[r²SCAN+rVV10] sanguite (potassium copper trichloride) (No. 14): D_calc = 3.00 g/cm^3, energy above the convex hull of competing phases = -19 meV per atom, cohesive energy = 3.22 eV/atom; vs expt.: density 2.86 g/cm³ (monoclinic)
[r²SCAN+rVV10] MgIn2S4 (P3m1): D_calc = 3.83 g/cm^3, energy above the convex hull of competing phases = 91 meV per atom, cohesive energy = 3.74 eV/atom; vs expt.: MgIn2S4 (spinel, Fd-3m): density 4.132 g/cm³ (X-ray density)
[r2SCAN meta-GGA] hexagonal NaAlSiO₄ (No. 174): D_calc = 3.89 g/cm^3, energy above the convex hull of competing phases = 190 meV per atom, cohesive energy = 5.74 eV/atom; vs expt.: NaAlSiO4 (soda anorthite): density 2.563 g/cm³ (298 K, artificial)
[GLLB-SC] zinc-blende Si₀.₅Ge₀.₅ (No. 216), ε_biax = +1% in the (001) plane, all other strains zero: average electron effective mass = 0.28 mₑ